r2SCAN+rVV10 gives Rb₄Pa₃USe₈ in R3̄m a states at Fermi level with spin-orbit coupling of 0.52 per eV per atom.

r²SCAN gives ZrTiSbP in P3̄m1 a states at Fermi level with spin-orbit coupling of 0.30 per eV per atom.

r2SCAN+rVV10 predicts that Tl₂AgCuCl₆ in I4/mmm has a states at Fermi level with spin-orbit coupling of 0.21 per eV per atom.

r²SCAN gives Cu2Au2Sn in P4/mbm a states at Fermi level with spin-orbit coupling of 0.30 per eV per atom.

r2SCAN+rVV10 predicts that CsTi₅Te₈ in C2/m has a states at Fermi level with spin-orbit coupling of 0.37 per eV per atom.

r²SCAN predicts that V2RhIr in P4/mmm has a states at Fermi level with spin-orbit coupling of 1.03 per eV per atom and a cohesive energy with spin-orbit coupling of 5.71 eV/atom.

r2SCAN+rVV10 predicts that MnIrTe₄ in P2/m has a states at Fermi level with spin-orbit coupling of 0.34 per eV per atom.

r2SCAN+rVV10 gives Sr₂AgAuBi₂ in P6̄m2 a states at Fermi level with spin-orbit coupling of 0.02 per eV per atom.

r²SCAN gives Ti₂TaAl₅ in I4/mmm a states at Fermi level with spin-orbit coupling of 0.58 per eV per atom and a cohesive energy with spin-orbit coupling of 4.72 eV/atom.

r2SCAN+rVV10 gives Cs₂Cu₂NbTe₄ in C222 a states at Fermi level with spin-orbit coupling of 0.24 per eV per atom.

r²SCAN predicts that Sr₃Pt₂Au in Cmmm has a states at Fermi level with spin-orbit coupling of 0.35 per eV per atom.

r²SCAN predicts that Ti3CTe in Cmcm has a states at Fermi level with spin-orbit coupling of 0.57 per eV per atom.

r²SCAN predicts that Fe2Ni2Pd2Pt in C2/m has a states at Fermi level with spin-orbit coupling of 0.71 per eV per atom.

r²SCAN predicts that Zr₅Co₂Pt in I4/mcm has a states at Fermi level with spin-orbit coupling of 1.05 per eV per atom and a cohesive energy with spin-orbit coupling of 5.70 eV/atom.

r²SCAN gives CaAu₄Sn₅ in Immm a states at Fermi level with spin-orbit coupling of 0.40 per eV per atom.

r²SCAN predicts that YPdPtAl in P-6m2 has a states at Fermi level with spin-orbit coupling of 0.51 per eV per atom.